crystal, symmetry, system, method, remark, result
monoclinic Co₄La₅, "C2/m, No. 12", -, r²SCAN, -, energy above hull 121 meV/atom; cohesive energy 4.23 eV/atom; states at Fermi level 0.75 per eV per atom; unenhanced Sommerfeld coefficient 15.84 mJ/(mol K²); density 6.73 g/cm³
tetragonal Sn₈Ru₃Co, "P422, No. 89", -, PBEsol+DMFT, -, electronic heat capacity coefficient γ 18.90 mJ/(mol K²)
orthorhombic ordered In₀.₂₅Ga₀.₂₅Al₀.₅Sb, "Amm2, No. 38", -, r²SCAN, -, lowest optical phonon at the zone centre (negative if imaginary) 31.32 cm⁻¹; mean linear thermal expansion coefficient at 300 K 5.663 10⁻⁶/K; mean Grüneisen parameter at 300 K 0.696; heat capacity at constant pressure at 300 K 46.92 J/(mol K); entropy at 298.15 K 72.52 J/(mol K)
monoclinic Hf₄Sc₁₀CsTe₂₄, "C2/m, No. 12", element: Cs, "a learned potential, harmonic, on a structure that the potential relaxed and DFT didn't", -, ratio of the lowest phonon gap's upper edge to its lower (1 if there is no gap) by a learned potential 1.06; zero-point energy by a learned potential 23.0 meV per atom; vibrational entropy at 298 K by a learned potential 1630 J/(mol K); mean frequency of Cs's vibrations by a learned potential 45 cm⁻¹
rhombohedral Tl₃SbS₃, "R3m, No. 160", -, r²SCAN+rVV10, -, vibrational entropy (50 K) 88.9 J/(mol K); vibrational entropy (100 K) 169.4 J/(mol K); vibrational entropy (200 K) 272.3 J/(mol K); vibrational entropy (298 K) 338.1 J/(mol K); vibrational entropy (600 K) 457.8 J/(mol K); vibrational entropy (1000 K) 546.0 J/(mol K)
tetragonal Ir₃VHf₄, "I4/mmm, No. 139", -, r²SCAN, -, energy above hull 62 meV/atom; cohesive energy 7.23 eV/atom; states at Fermi level 0.60 per eV per atom; unenhanced Sommerfeld coefficient 11.28 mJ/(mol K²); density 16.1 g/cm³; formation energy with spin-orbit coupling -0.806 eV/atom
monoclinic IrY₂Si₂, "C2/m, No. 12", -, r²SCAN, -, energy above hull 0.0 meV/atom; cohesive energy 5.99 eV/atom; states at Fermi level 0.36 per eV per atom; unenhanced Sommerfeld coefficient 4.25 mJ/(mol K²); density 7.23 g/cm³; formation energy with spin-orbit coupling -1.041 eV/atom
orthorhombic Mo₂WSi₆, "Fmmm, No. 69", -, PBEsol+DMFT, -, electronic heat capacity coefficient γ 1.530 mJ/(mol K²)
monoclinic TlNa₃Br₆, "P2₁/c, No. 14", -, r²SCAN+rVV10, -, isochoric heat capacity (50 K) 136 J/(mol K); isochoric heat capacity (100 K) 205 J/(mol K); isochoric heat capacity (200 K) 237 J/(mol K); isochoric heat capacity (298 K) 244 J/(mol K); isochoric heat capacity (600 K) 248 J/(mol K); isochoric heat capacity (1000 K) 249 J/(mol K)
trigonal UCr₂O₆, "P3̄1m, No. 162", -, r²SCAN+U, -, isochoric heat capacity (50 K) 15.3 J/(mol K); isochoric heat capacity (100 K) 54.9 J/(mol K); isochoric heat capacity (200 K) 128.7 J/(mol K); isochoric heat capacity (298 K) 169.2 J/(mol K); isochoric heat capacity (600 K) 207.9 J/(mol K); isochoric heat capacity (1000 K) 217.8 J/(mol K)
tetragonal Sn₆Ir₄Ba, "I4̄2m, No. 121", -, r²SCAN, -, energy above hull 0.0 meV/atom; cohesive energy 4.97 eV/atom; states at Fermi level 0.21 per eV per atom; unenhanced Sommerfeld coefficient 5.4 mJ/(mol K²); density 10.97 g/cm³; formation energy with spin-orbit coupling -0.402 eV/atom
glassy Ge₄₇Te₂₃Se₃₀ (at.%), -, -, r²SCAN+rVV10, a learned potential made the glass, vibrational entropy at 300 K 5.11 k_B per atom; zero-point energy 23.9 meV/atom
hafnium tin carbide MAX phase (Hf2SnC), -, -, r²SCAN, -, isochoric heat capacity (50 K) 27.6 J/(mol K); isochoric heat capacity (100 K) 56.0 J/(mol K); isochoric heat capacity (200 K) 76.4 J/(mol K); isochoric heat capacity (298 K) 86.0 J/(mol K); isochoric heat capacity (600 K) 95.6 J/(mol K); isochoric heat capacity (1000 K) 98.0 J/(mol K)
monoclinic Y₈Sb₃Te₄, "C2/m, No. 12", -, r²SCAN+rVV10, -, energy above hull 71 meV/atom; cohesive energy 4.91 eV/atom; states at Fermi level 0.45 per eV per atom; unenhanced Sommerfeld coefficient 16.1 mJ/(mol K²); density 5.82 g/cm³; formation energy with spin-orbit coupling -1.363 eV/atom
Zr3GaP, Cmcm, -, r²SCAN, -, energy above hull 81 meV/atom; cohesive energy 5.59 eV/atom; states at Fermi level 0.51 per eV per atom; unenhanced Sommerfeld coefficient 6.05 mJ/(mol K²); density 6.16 g/cm³
hexagonal MoZrP, "P6̄2m, No. 189", -, r²SCAN, -, vibrational entropy (50 K) 3.0 J/(mol K); vibrational entropy (100 K) 17.1 J/(mol K); vibrational entropy (200 K) 49.5 J/(mol K); vibrational entropy (298 K) 74.4 J/(mol K); vibrational entropy (600 K) 123.6 J/(mol K); vibrational entropy (1000 K) 161.1 J/(mol K)